First-principles data

Compound	Symmetry	System	Theory	Result
antimony sulfochloride	Pnma, #62	121Sb Mössbauer parameters	r²SCAN+rVV10	Sb Mössbauer isomer shift with respect to InSb -7.16 mm/s; Sb quadrupole coupling constant 10.44 mm/s; principal EFG component Vzz at the Sb site -23.8 ×10²¹ V/m²; asymmetry parameter η of the Sb EFG tensor 0.17
Rh₇Sb₆Tb₄	Im3̄m, #229	121Sb Mössbauer parameters	r2SCAN	Sb Mössbauer isomer shift with respect to InSb 1.58 mm/s; Sb quadrupole coupling constant -4.32 mm/s; principal EFG component Vzz at the Sb site 9.86 ×10²¹ V/m²; asymmetry parameter η of the Sb EFG tensor 0.00
Br₄Fe₃O₄Sb₂	Cmce, #64	121Sb Mössbauer parameters	r²SCAN+rVV10	Sb Mössbauer isomer shift with respect to InSb -4.28 mm/s; Sb quadrupole coupling constant 17.11 mm/s; principal EFG component Vzz at the Sb site -39.0 ×10²¹ V/m²; asymmetry parameter η of the Sb EFG tensor 0.52
GaSbTe₂	R3̄m, #166	121Sb Mössbauer parameters	r²SCAN+rVV10	Sb Mössbauer isomer shift with respect to InSb -5.94 mm/s; Sb quadrupole coupling constant -0.38 mm/s; principal EFG component Vzz at the Sb site 0.86 ×10²¹ V/m²; asymmetry parameter η of the Sb EFG tensor 0.00
BaCaYSbO6	F-43m	121Sb Mössbauer spectrum	r2SCAN	Sb Mössbauer isomer shift with respect to InSb 8.71 mm/s; Sb quadrupole coupling constant 0.00 mm/s
HgISb	C2/m, #12	121Sb Mössbauer parameters	r²SCAN+rVV10	Sb Mössbauer isomer shift with respect to InSb -2.80 mm/s; Sb quadrupole coupling constant 6.32 mm/s; principal EFG component Vzz at the Sb site -14.4 ×10²¹ V/m²; asymmetry parameter η of the Sb EFG tensor 0.62
BiIn₁₄Sb	Amm2, #38	121Sb Mössbauer parameters	r2SCAN	Sb Mössbauer isomer shift with respect to InSb -2.47 mm/s; Sb quadrupole coupling constant -4.92 mm/s; principal EFG component Vzz at the Sb site 11.2 ×10²¹ V/m²; asymmetry parameter η of the Sb EFG tensor 0.43
Cs₂SbTl₃	C2/c, #15	121Sb Mössbauer parameters	r2SCAN	Sb Mössbauer isomer shift with respect to InSb -0.82 mm/s; Sb quadrupole coupling constant 7.06 mm/s; principal EFG component Vzz at the Sb site -16.1 ×10²¹ V/m²; asymmetry parameter η of the Sb EFG tensor 0.82